When P on the As site (P_As) (next to 2 Al and 2 B) in AlBAs2 (P-4m2) (1 in 16) is calculated with vdW-DF3-opt2 (remark: doubtful: it includes the strain energy of another functional's geometry), the energy of substitution is -0.4 eV.
We ran PET-OMat-S (machine-learned potential) on Li on the Al site (Li_Al) in MoSi2-type Au2Al (1 in 9) and found that its energy of substitution is -0.7 eV.
When Ga on the Zn site (Ga_Zn) in Nb6WZn (I4/mmm) (1 in 4) is calculated with rev-vdW-DF2 (remark: doubtful: it includes the strain energy of another functional's geometry), the energy of substitution is -0.6 eV.
We ran HSE06 on Sb on the Bi site (Sb_Bi) (site 1 of 2) in Ba2Bi2O7 (Imma) (1 in 8) and found that its energy of substitution is -2.4 eV.